First-principles data

r2SCAN gives orthorhombic Sc7As2Te2 (space group #44) an electrons per atom (filled shells, Te 5s) of 1.7, a band centre from the Fermi level (filled shells, Te 5s) of -12.76 eV, an electrons per atom (filled shells, Te 5p) of 4.6 and a band centre from the Fermi level (filled shells, Te 5p) of -4.49 eV. AFQMC on cohesion (with the RPA's size correction) predicts that tetragonal SrSnO3 (space group I4/mcm) has a cohesive energy by AFQMC of 5.18 eV per atom and a share of the cohesive energy that comes from correlation of 39.7 %.